DFT results

[r2SCAN] AuRb3Si4 in Pmmn, orthorhombic: E_f = -0.21 eV/atom
[r2SCAN] GdGe2Ru2 in I4/mmm, tetragonal: E_f = -0.69 eV/atom
[r2SCAN] AlIrO4 in Cmmm, orthorhombic: E_f = -1.82 eV/atom
[SG4] CdHgZn2Te4 in P-42m: E_f = -0.28 eV/atom
[LDA] ψ-Au3In2 (remark: doubtful: it includes the strain energy of another functional's geometry): E_f = -0.16 eV/atom
[r2SCAN] C2La6NO3 in C2/m, monoclinic: E_f = -1.90 eV/atom
[LDA] CaO5Te2 in P2_1/c, monoclinic: E_f = -1.91 eV/atom
[r2SCAN] C2Nb7 in R-3m, rhombohedral: E_f = -0.23 eV/atom
[r2SCAN] LaYPd4 in Cmcm: E_f = -0.86 eV/atom
[r2SCAN] CaLa2ZrO6 in R-3: E_f = -3.62 eV/atom
[LDA] Mo3NbZr2 in R-3m, rhombohedral: E_f = -0.10 eV/atom
[HSE06] TiTaMo4 in Cmmm (remark: doubtful: it includes the strain energy of another functional's geometry): E_f = -0.17 eV/atom
[r2SCAN] BaCaO6SrW in P-1, triclinic: E_f = -3.05 eV/atom
[r2SCAN+rVV10] C12H8Br2CuN2O5 in P-1, triclinic: E_f = -0.32 eV/atom
[HSE06] Mo3Nb in Cmcm, orthorhombic (remark: doubtful: it includes the strain energy of another functional's geometry): E_f = -0.08 eV/atom
[rVV10] As4BeGe2Mg in I-4, tetragonal: E_f = -0.17 eV/atom
[r2SCAN] CuGa2Rh in I-4m2, tetragonal: E_f = -0.40 eV/atom
[r2SCAN+U] CoNiO12V4 in P1, triclinic: E_f = -2.12 eV/atom
[r2SCAN] O5WZn3 in P1, triclinic: E_f = -1.73 eV/atom
[r2SCAN+SOC] Cu2InMg3 in P4/mmm, tetragonal: E_f = -0.08 eV/atom
[MACE-MPA-0 (machine-learned potential)] Co7Pt3 in Amm2, orthorhombic: E_f = -0.05 eV/atom
[HSE06] Rb2AgRhCl6 in Fm-3m: E_f = -1.31 eV/atom
[N12] CeMgNi2P2 in P-3m1, trigonal (remark: doubtful: it relaxed to a cell whose proportions differ from the given one's by over 8%): E_f = -1.03 eV/atom
[r2SCAN] CsCu2Se2 in I4/mmm, tetragonal: E_f = -0.66 eV/atom
[WC] TaZnAl2 in I-4m2: E_f = -0.20 eV/atom
[PBEsol] Sc2Al3SiGe in P-1, P-1 order with 0% unlike pairs: E_f = -0.55 eV/atom
[r2SCAN] TiVW6 in P4/mmm: E_f = -0.07 eV/atom
[HSE06+D3] AgAsO3 in R-3: E_f = -0.93 eV/atom
[r2SCAN] Ca2CdPAs in Cmc21: E_f = -1.10 eV/atom
[r2SCAN+rVV10] C8H18N3OP in P-1, triclinic: E_f = -0.23 eV/atom
[r2SCAN+rVV10] Ba3Bi6MgSe13 in P2_1/m, monoclinic: E_f = -1.08 eV/atom
[LDA] BiPS4 in Ibca, orthorhombic: E_f = -0.34 eV/atom